First-principles data

formula	space group	functional	AMSET thermopower at 900 K for 10¹⁹ cm⁻³ hole doping [μV/K]	Fröhlich scattering rate for holes in the pristine material at 900 K [per ps]	ratio of POP to total scattering rate for holes in the pristine crystal at T = 900 K [%]	AMSET-predicted p-type electrical conductivity at a carrier density of 10¹⁹ cm⁻³ and T = 900 K [S/cm]
Ga₂GeTe	I-42d, No. 122	AMSET without the carriers' screening of phonons (r2SCAN's bands fitted to HSE06's, with spin-orbit coupling)	397	43.7	82	103